Calculated properties

r2SCAN predicts that the (10-12) surface of Mg2CdO3 (P-3m1) (ending in Mg2CdO3 over Mg2CdO3) has an empty surface states below conduction bottom of 0.20 eV and a tensile surface stress averaged over directions of 3.5 N/m. r2SCAN predicts that chalcopyrite zinc germanium phosphide (101) (I4̄2d) (terminated by half a layer of P over Zn, P and Ge) has an empty surface states below conduction bottom of 0.44 eV and a tensile surface stress averaged over directions of 2.7 N/m. r2SCAN gives LaRhS₃ (100) (Pnma) (terminated by half a layer of S over La) an empty surface states below conduction bottom of 0.15 eV and a tensile surface stress averaged over directions of 1.0 N/m.